Task: estimate the r2SCAN result for WPd3 (space group P63/mmc, hexagonal).
Answer: cell volume V (Z = 2) 118.9 Å³ and volume per atom 14.86 Å³

Q: What does r2SCAN give for Ba3SiO4(O2) (space group C2/c, monoclinic)?
A: The cell volume V is 668.8 Å³ and the number of formula units Z is 4.

Q: What does r2SCAN+rVV10 give for CrNb2S4 (space group P-3m1, trigonal)?
A: The cell volume V is 119.6 Å³, the number of formula units Z is 1 and the volume per atom is 17.08 Å³.

Q: What does r2SCAN give for ZrFeCo4 (space group F-43m, cubic)?
A: The cell volume V is 305.2 Å³ and the number of formula units Z is 4.

Q: What does PET-MAD-S 1.6 (machine-learned potential) give for InAl2BAs4 (space group P3m1)?
A: The cell volume V (8 atoms) is 175.5 Å³.

Q: What does r2SCAN+U give for CaCu2O4 (space group I41/a, tetragonal)?
A: The cell volume V (28 atoms) is 306.0 Å³.

Q: What does PBE give for CsKIBr (space group P3m1, trigonal)?
A: The cell volume V is 247.4 Å³ and the number of formula units Z is 1.

Q: What does PBE give for corundum-type titanium(III) oxide (space group R-3c, rhombohedral)?
A: The cell volume V (hexagonal axes) is 317.1 Å³ and the number of atoms in the cell is 30.

Task: estimate the r2SCAN+rVV10 result for GdRhTe (space group F-43m, cubic).
Answer: cell volume V 276.5 Å³ and number of atoms in the cell 12

Task: estimate the PBEsol result for Co2Ni2GeSi3 (space group Amm2, orthorhombic).
Answer: cell volume V (16 atoms) 183.5 Å³ and volume per atom 11.47 Å³

Task: estimate the MACE-MPA-0 (machine-learned potential) result for In4As3P (space group P-43m, cubic).
Answer: cell volume V 231.0 Å³ and number of formula units Z 1

Task: estimate the r2SCAN-L result for Hf2TiC2 (space group R-3m, rhombohedral).
Answer: cell volume V (hexagonal axes, 15 atoms) 208.3 Å³